DFT results

A (110) surface slab of IrCo2Al intermetallic (≈7 Å thick, Al → Ag substitution at the outermost Al sites) was studied in PBEsol+DMFT, where its linear specific heat coefficient γ equals 27.164 mJ/(mol K²).

Within PBEsol+DMFT, Nb3Ru4Pt intermetallic (space group I4/mmm, no. 139) is found to have a linear specific heat coefficient γ of 10.528 mJ/(mol K²).

Within PBEsol+DMFT, Ti3Mo2Pd intermetallic (space group P4/mmm, no. 123) is found to have a linear specific heat coefficient γ of 17.148 mJ/(mol K²).

Within PBEsol+DMFT, gamma′-Ni3Al (space group Pm-3m) is found to have a linear specific heat coefficient γ of 21.352 mJ/(mol K²). As measured, Ni3Al (Pm-3m) has a Sommerfeld coefficient of 35.732 mJ/(mol K²).

Within PBEsol+DMFT, Ta2CrIr intermetallic (space group P4/mmm, no. 123) (pressurized to 4 GPa) is found to have a linear specific heat coefficient γ of 6.852 mJ/(mol K²).

Within PBEsol+DMFT, nickel gallium phosphide (NiGa2P3) (space group Cm, no. 8) is found to have a linear specific heat coefficient γ of 8.664 mJ/(mol K²).

Within PBEsol+DMFT, the (001) surface of ScNiAl2 (space group Cmcm) (6.6 Å film) is found to have a linear specific heat coefficient γ of 8.556 mJ/(mol K²).

Within PBEsol+DMFT, Fe3Ir5 intermetallic (space group P2/m, no. 10) is found to have a linear specific heat coefficient γ of 53.960 mJ/(mol K²).

CoSnBiSb (space group Pm) was studied in PBEsol+DMFT, where its linear specific heat coefficient γ equals 19.340 mJ/(mol K²).

Within PBEsol+DMFT, HRhTe2 (space group Pmn21) is found to have a linear specific heat coefficient γ of 3.108 mJ/(mol K²).

RhPtCuAl intermetallic (space group Pmmm, no. 47) was studied in PBEsol+DMFT, where its linear specific heat coefficient γ equals 4.004 mJ/(mol K²).

Sc2TiO (space group P63/mmc) (on the lattice of Sc2ZrO) was studied in PBEsol+DMFT, where its linear specific heat coefficient γ equals 13.328 mJ/(mol K²).

Within PBEsol+DMFT, Hf2VSe3Te3 (space group P3m1) (on the lattice of Hf2TaSe3Te3) is found to have a linear specific heat coefficient γ of 42.489 mJ/(mol K²).

Within PBEsol+DMFT, Cr3Si-type V3Ni is found to have a linear specific heat coefficient γ of 18.272 mJ/(mol K²).

V3Al (space group P63/mmc) was studied in PBEsol+DMFT, where its linear specific heat coefficient γ equals 18.380 mJ/(mol K²).

Hf5Ni intermetallic (space group P4/mmm, no. 123) was studied in PBEsol+DMFT, where its linear specific heat coefficient γ equals 14.820 mJ/(mol K²).

Within PBEsol+DMFT, TiFe4Ir intermetallic (space group F-43m, no. 216) (+2.4% strain along the [001] axis, no transverse cell relaxation) is found to have a linear specific heat coefficient γ of 125.34 mJ/(mol K²).

Within PBEsol+DMFT, SrCuTeO6 (space group P-31c, no. 163) ((0001) plane strained biaxially by +1.6%) is found to have a linear specific heat coefficient γ of 12.861 mJ/(mol K²).

Within PBEsol+DMFT, tantalum molybdenum nitride (TaMoN) (space group P4/nmm, no. 129) is found to have a linear specific heat coefficient γ of 1.839 mJ/(mol K²).

Within PBEsol+DMFT, strontium rhodium phosphide (Sr4Rh3P) (space group Pmm2, no. 25) is found to have a linear specific heat coefficient γ of 11.976 mJ/(mol K²).

Within PBEsol+DMFT, V2Pt3Zn intermetallic (space group P4/mmm, no. 123) (+1.5% strain along the [001] axis, no transverse cell relaxation) is found to have a linear specific heat coefficient γ of 11.946 mJ/(mol K²).

Within PBEsol+DMFT, the (0001) face of Ca2RuZn6 intermetallic (space group P-3m1, no. 164) (t_film = 5.8 Å) is found to have a linear specific heat coefficient γ of 14.985 mJ/(mol K²).

Within PBEsol+DMFT, niobium subcarbide (Nb2C) (space group P-3m1, no. 164) is found to have a linear specific heat coefficient γ of 2.910 mJ/(mol K²). When Nb2C (orthorhombic) is measured, the Sommerfeld coefficient is 0.84 mJ/(mol K²) (low-temperature specific heat).

Within PBEsol+DMFT, barium nickel bismuth oxide (Ba4NiBiO8) (space group Cmmm, no. 65) is found to have a linear specific heat coefficient γ of 11.02 mJ/(mol K²).